Calculated properties

Compound & Symmetry & Case & Functional & Remark & Result \\
\hline
TiNi$_{3}$ & #194 & - & DFT-r2SCAN & - & plasma frequency 2.25 eV; rms Fermi velocity ⟨v_F²⟩^(1/2) 2.51 ×10⁵ m/s; resistivity–mean free path product (ρλ) 36.5 ×10⁻¹⁶ Ω m²; smallest intraband plasma frequency 2.07 eV; maximum plasma energy ħω_p 2.57 eV; resistivity scaling figure of merit ρλ for the best axis 21.7 ×10⁻¹⁶ Ω m² \\
Sr$_{2}$ZnSbN & #11 & - & DFT-r2SCAN & - & single-axis r.m.s. amplitude of vibration of Sb at 0 K 3.9 pm; single-axis r.m.s. amplitude of vibration of Sb at 300 K 9.2 pm \\
Y$_{0.7}$P$_{0.3}$O$_{1.8}$/GaN stack & - & - & r2SCAN with hybrid band edges & a learned potential made the glass; this method failed a lab check: barrier for electrons & CBO (Y$_{0.7}$P$_{0.3}$O$_{1.8}$ − GaN) 2.725 eV \\
(11-21)-oriented DyCuIn surface & #189 & - & RPBE & - & adsorption energy of atomic hydrogen at the GGA-RPBE level -0.72 eV; adsorption energy of atomic sulfur at the GGA-RPBE level -2.56 eV; hydrogen adsorption energy minus sulfur adsorption energy calculated with the RPBE functional 1.84 eV \\
1L arsenene/Bi(01-12) interface & - & - & r2SCAN+rVV10 with HSE06 band edges & this method failed a lab check: a barrier's change between two contacts, against spectra & n-SBH 0.707 eV; p-SBH 1.397 eV \\
MoAs & P4/nmm & - & DFT-r2SCAN & - & lowest optical-branch frequency at the BZ center (negative for an imaginary mode) 129.0 cm⁻¹; basal-plane ρ$_{e}$-ph at 300 K 19.71 μΩ-cm; c-axis ρ$_{e}$-ph at 300 K 27.92 μΩ-cm; λ$_{ep}$ 0.606; electronic MFP λ$_{e}$ (T = 300 K) 4.657 nm \\
SO2Cl2 & Fdd2 & - & r2SCAN+rVV10 & - & average QTAIM atomic volume of S 6.6 Å^3; average QTAIM atomic volume of Cl 29.5 Å^3; average QTAIM atomic volume of O 18.6 Å^3 \\
Ti6PtSb2 & P-62m & - & DFT-r2SCAN & - & 5p orbital population per Sb atom (occupied states) 3.8; DOS-weighted average of E − E$_{F}$ over occupied Sb 5p states -3.90 eV \\
MnV$_{3}$O$_{8}$ & #5 & - & r2SCAN+U & - & bulk modulus divided by modulus of rigidity 0.43; longitudinal acoustic velocity 2.80 km/s; S-wave velocity V$_{S}$ 2.11 km/s; mean acoustic wave velocity 2.26 km/s; Debye temperature θ$_{D}$ 237 K; glass limit of κ$_{lat}$ 0.48 W m-1 K-1 \\
EuLu2Po4 & P2/m & - & r2SCAN+rVV10 & - & total DOS at the Fermi energy calculated with SOC 0.10 per eV per atom \\
BaH$_{2}$SiP$_{4}$O$_{14}$ & #2 & at 300 kelvin & DFT-r2SCAN & - & Λ$_{median}$ of heat-carrying phonons 6.3 nm; κ-weighted median phonon speed 2.4 km/s; thermal-conductivity-weighted median phonon lifetime 3.0 ps \\
Si2N2O & Cmc21 & N on O's site next to interstitial H & DFT-r2SCAN & - & (+/0) charge transition level above the VBM -1.22 eV; (0/2−) charge transition level above the VBM 4.79 eV \\
Nb$_{5}$Si$_{3}$ & #140 & (110)-plane biaxial strain: -3.6% & SOGGA & - & average DOS within approximately ±0.4 eV of the Fermi level 0.428 states/eV per atom \\
PdCrF$_{6}$ & #148 & - & r2SCAN+U & - & energy separation to the next valence band of the same spin 0.14 eV \\
NpNTe & P4/nmm & - & r2SCAN+rVV10 & - & magnetic moment 0.0 Bohr magnetons per atom \\
Ca$_{3}$Mg$_{4}$In$_{4}$ & #71 & - & DFT-r2SCAN & - & TCR at 300 K 0.35 % per K; electrical resistivity at 77 K 6.6 μΩ-cm; 300 K resistivity of a 8 nm line along the most conductive of the three axes 39 μΩ-cm; current-weighted electron mean free path at 300 K 6.9 nm; Drude momentum relaxation time at 300 K 10 fs; electronic thermal conductivity from the Wiedemann–Franz law at 300 K 22 W m-1 K-1 \\
C$_{4}$H$_{6}$F$_{4}$Li$_{2}$N$_{2}$O$_{11}$S$_{4}$ & #2 & S 2p3/2 core level & DFT-HSE06 & - & BE relative to the VBM 166.22 eV \\
trigonal LiNbO$_{3}$ & - & - & DFT-r2SCAN & - & Δa/a$_{0}$ in percent at a ΔV/V$_{0}$ of 1% 0.36; percent expansion of the c axis for 1% volume expansion 0.27 \\
La2MgPd4Si3 & P-4m2 & - & DFT-r2SCAN & - & mean atomic volume 19 Å³ per atom \\
Fe$_{2}$Si & #164 & - & DFT-HSE06 & - & magnetic moment 1.5 Bohr magnetons per atom \\
ZrTa$_{2}$Nb$_{3}$ & #123 & - & DFT-r2SCAN & - & stiffness coefficient c$_{11}$ 227 GPa; stiffness coefficient c$_{12}$ 114 GPa; stiffness coefficient c$_{13}$ 126 GPa; stiffness coefficient c$_{33}$ 213 GPa; stiffness coefficient c$_{44}$ 32.0 GPa; stiffness coefficient c$_{66}$ 31.5 GPa \\
Ta3Ni4Si4 & Immm & - & DFT-r2SCAN & - & d$_{NN}$(Ni–Si) 2.24 angstrom; d$_{NN}$(Ta–Si) 2.64 angstrom \\
Ta3B2 & P4/mbm & electrons & r2SCAN+SOC & The undoped crystal's own electrons and holes change the coefficient by 10 μV/K or more up to 10²¹ per cm³ at 300 K, up to 10²¹ at 600 K and up to 10²¹ at 900 K, and the second set's often at heavier doping and lower temperature too. Those values, of which some even have their sign reversed, hang on the overlap, and on giving electrons and holes the same relaxation time. r2SCAN can close a real gap & thermoelectric power (TEP) at 900 K with doping of 1e+18 per cubic centimetre 15 uV/K; thermoelectric power (TEP) at 900 K with doping of 1e+19 per cubic centimetre 15 uV/K; thermoelectric power (TEP) at 900 K with doping of 1e+20 per cubic centimetre 15 uV/K; thermoelectric power (TEP) at 900 K with doping of 1e+21 per cubic centimetre 16 uV/K \\
V$_{3}$OF$_{11}$ & #4 & - & r2SCAN+U+rVV10 & - & calculated minimum direct band gap 1.85 eV \\
P-4m2 InGaAs2(001) [zincblende (100)] on Fd-3m Si(100) & - & - & r2SCAN+rVV10 with HSE06 band edges & - & VBO (InGaAs$_{2}$ − Si) -0.31 eV; CBO (InGaAs$_{2}$ − Si) -0.87 eV \\
film of Bi$_{2}$Al$_{4}$O$_{9}$(010) on GaP(110) & - & - & r2SCAN+rVV10 & - & W$_{sep}$ 0.50 J m⁻²; shortest interatomic distance across the interface 1.91 angstrom; dipole potential step across the interface -1.32 eV \\
IrSiS & #14 & S vacancy defect (Vac$_{\mathrm{S}}$) & r2SCAN with HSE06 band edges & - & number of unpaired spins in charge state +2 0.00; number of unpaired spins in charge state +1 1; number of unpaired spins in charge state 0 0.00; number of unpaired spins in charge state -2 0.00 \\
Y$_{3}$CuGa$_{2}$ & #62 & - & DFT-r2SCAN & - & average QTAIM atomic volume of Y 18.6 Å^3; average QTAIM atomic volume of Cu 20.7 Å^3; average QTAIM atomic volume of Ga 31.8 Å^3 \\
GdSeBr & #59 & - & r2SCAN+rVV10 & - & antiferromagnetic transition temperature 4.2 K; T$_{ord}$ (mean field) 11 K; Curie–Weiss temperature -21 K \\
CsCl-type LaIn & Pm-3m & - & DFT-HSE06 & - & calculated VBM–CBM gap 0.0 eV \\
Cs2ReFBr5 & I4mm & (100) surface, 3.7 Å film & DFT-HSE06 & not the ground state & largest local spin magnetic moment μ$_{spin}$ 1.651 μ_B \\
Al$_{2}$NbVO$_{8}$ & #216 & (1+1) SL & BLYP & - & direction-averaged hole mass m$_{h}$ (harmonic mean) 1.582 m_e \\